First-principles data

Compound	Theory	Remark	Result
amorphous (BaO)0.485(Al2O3)0.212(HfO2)0.303	r2SCAN+rVV10	a learned potential made the glass	density 5.503 g/cm³; Young's modulus 70.263 GPa; mean coordination of the cations 5.629; mean bond length 2.351 Å; formation energy -3.360 eV/atom
amorphous Si13Ga12Sb7Se68	a learned potential	-	density 4.081 g/cm³; number density 33.104 atoms/nm³